Calculated properties

Formula	Space group	Case	Method	Remark	Result
In2Au8Cu3	Cmmm, no. 65	-	DFT-r2SCAN	-	enthalpy of formation -0.07 eV per atom
Au2K3CsSb2	Pm, no. 6	-	r²SCAN+D4	doubtful	mean clamped-ion dielectric constant 6.740; mean long-wavelength refractive index 2.596
ZnCa2N2	I4/mmm, no. 139	nitrogen self-interstitial	r²SCAN with HSE06 band edges	-	PL FWHM (300 K, hole capture, initial charge -1) 0.47 eV
Sr2InNpO6	P21/c	-	r²SCAN+U	-	energy above hull (E_hull) 10 meV/atom; crystal density 7.08 g/cm^3
KLiZnTe2	I-4m2	(100) surface, 13.0 Å film	DFT-r2SCAN	-	γ_surf 0.39 J m⁻²
PdPt2Ir	P4/mmm, no. 123	using the CoPt2Pd cell parameters	r²SCAN-L	doubtful	N(E) within ~0.2 eV of E_F 1.708 states/eV per atom
L10 CrPt	P4/mmm	-	DFT-r2SCAN	-	average Bader charge of Cr 0.96 e; average Bader charge of Pt -0.96 e
NbP	P-6m2, no. 187	-	DFT-r2SCAN	-	average on-site force constant of Nb 275 N/m; average on-site force constant of P 206 N/m